MACE-MPA-0 (machine-learned potential) run on Fe2PtNi3 (P4/mmm) finished: conventional cell volume = 73.46 Å³, number of atoms in the cell = 6, volume per atom = 12.24 Å³
HSE06 run on Rb2SnBr2I2 (I4/mmm) finished: volume of the unit cell (14 atoms) = 631.4 Å³
PBEsol+U run on BaTiO3 (Amm2) (remark: doubtful) finished: volume of the unit cell (10 atoms) = 127.7 Å³
PBE run on YLuP2O8 (I-4m2) finished: conventional cell volume (24 atoms) = 290.0 Å³, volume per atom = 12.09 Å³
r²SCANh run on HgCd2ZnSb4 (P21) finished: unit cell volume (16 atoms) = 450.1 Å³
r2SCAN run on LaRhAl3 (I4mm) finished: volume of the unit cell (10 atoms) = 201.7 Å³, volume per atom = 20.17 Å³
PBEsol run on ZnCu2Al3 (P4/mmm) finished: unit cell volume (Z = 1) = 83.38 Å³, volume per atom = 13.90 Å³
rMS-RPBEl run on RbLiCdSeS (C2221) finished: cell volume = 555.4 Å³, number of formula units Z = 4, volume per atom = 27.77 Å³